Calculated properties

V6Si5 [Ibam] by r²SCAN → V a-axis RMS displacement at 298 K 0.058 Å, √⟨u_b²⟩ of V at 298 K 0.060 Å, square root of the c-axis mean-square displacement (MSD) of V at 298 K 0.061 Å, Si a-axis RMS displacement at 298 K 0.060 Å, √⟨u_b²⟩ of Si at 298 K 0.060 Å, square root of the c-axis mean-square displacement (MSD) of Si at 298 K 0.070 Å